antiperovskite Dy3InN, neutral missing Dy atom (VDy), μ_Dy at the Dy-rich limit by r²SCAN → unrelaxed E_form 2.77 eV
Sm2MgGe2 (P4/mbm) by r²SCAN (remark: without LO-TO splitting) → highest optical phonon frequency at Γ 235 1/cm
SrCaAg2Br6 (R3) by r2SCAN+rVV10 → unsigned quadrupole coupling constant (QCC) of Ca 0.077 MHz, frequency of the uppermost Ca NQR line 0.016 MHz
GaAl2B2As5 (Imm2) by GGA-PBEsol → softest optical mode frequency at q = 0 (negative if unstable) 63.29 1/cm, average lattice thermal conductivity at 300 K 25.49 W/mK, orientation-averaged phonon thermal conductivity at 300 K for isotopically pure material 26.20 W/mK
YAu3In (Pmmn) by r²SCAN → optical dielectric constant (real part, 633 nm) -10, imaginary permittivity ε″ at 633 nm 14
Ba8Pt5 (Amm2) by r²SCAN → average QTAIM charge of Ba 1.09 e, average QTAIM charge of Pt -1.74 e
CoIr5 (Cmmm) by r²SCAN → elongation of the equilibrium crystal shape 1, flatness of the equilibrium crystal habit 1, weighted surface energy γ̄ (Wulff shape) 2.57 J/m², formation energy of a 5 nm nanoparticle 0.304 eV atom⁻¹
ScInO (R-3m) by r²SCAN → width of the energy range where the principal components of Re ε differ in sign 0.64 eV, mean imaginary dielectric constant ε₂ due to interband transitions at wavelengths of 800 to 2500 nm 22
CuCrSnS4 (Imma) by r²SCAN → bulk modulus divided by modulus of rigidity 1.93, longitudinal acoustic velocity 5.71 km/s, transverse acoustic velocity 3.16 km/s, mean sound speed 3.52 km/s, θ_D 394 K, minimum phonon thermal conductivity 0.94 W/mK
Tl2TiF6 (P-3m1), (0001) surface, ending in Tl over 3 F by r²SCAN → surface energy 0.15 J/m²
magnesium cyanamide (R-3m), missing N atom (VN) by r2SCAN with HSE06 band edges (remark: further charges may be stable) → number of unpaired electrons in the +1 charge state 0.00, number of unpaired electrons in the 0 charge state 1
La2GeI2 (R-3m), at 300 K by r2SCAN+rVV10 → phonon thermal conductivity along the a axis 4.6 W/mK, lattice thermal conductivity along the b axis 4.6 W/mK, κ_ph ∥ c 0.81 W/mK
VPt3 (Pm-3m), +1.5% uniaxial strain along [001] by GAM (remark: without LO-TO splitting) → highest optical phonon frequency at Γ 207 1/cm
C12H10Br4 (P-1) by r2SCAN+rVV10 shifted to the HSE06 gap → index of refraction at 23° to the a-axis for a wavelength of 589 nm 1.76, refractive index n for 589 nm light polarised at 45° to the c axis 1.86, refractive index n for 589 nm light polarised at 46° to the c axis 2.00
Mo3Rh6Pt (P21/m) by r²SCAN → worst-axis ρ_0λ 22.0 ×10⁻¹⁶ Ω m²
CuSnSb2 (I-42d) by r2SCAN+rVV10 → d_NN(Cu–Sb) 2.51 Å, d_NN(Sn–Sb) 2.83 Å